compound, symmetry, case, theory, result
TaZrC2, "R-3m, No. 166", -, G0W0@r2SCAN, lifetime of electrons at 2 eV by G0W0 10.5 fs; inelastic mean free path of electrons at 2 eV by G0W0 8.2 nm; inelastic mean free path of electrons at 5 eV by G0W0 1.4 nm; lifetime of holes at 2 eV by G0W0 16.9 fs; inelastic mean free path of holes at 2 eV by G0W0 12.3 nm
AlB2, R-3m, -, G0W0@r2SCAN, lifetime of electrons at 2 eV by G0W0 8.9 fs; inelastic mean free path of electrons at 2 eV by G0W0 7.3 nm; inelastic mean free path of electrons at 5 eV by G0W0 3.4 nm; lifetime of holes at 2 eV by G0W0 5.5 fs; inelastic mean free path of holes at 2 eV by G0W0 4.7 nm
Au2Mg, "Pnma, No. 62", start: r²SCAN, G0W0@r2SCAN, lifetime of electrons at 2 eV by G0W0 13.0 fs; inelastic mean free path of electrons at 2 eV by G0W0 13.3 nm; lifetime of holes at 2 eV by G0W0 12.1 fs; inelastic mean free path of holes at 2 eV by G0W0 9.0 nm; inelastic mean free path of electrons at 5 eV by G0W0 3.3 nm
Sr2CsAs, "R-3m, No. 166", start: r²SCAN, G0W0@r2SCAN, lifetime of electrons at 2 eV by G0W0 1.5 fs; inelastic mean free path of electrons at 2 eV by G0W0 0.5 nm; lifetime of holes at 2 eV by G0W0 4.4 fs; inelastic mean free path of holes at 2 eV by G0W0 0.8 nm; inelastic mean free path of electrons at 5 eV by G0W0 0.3 nm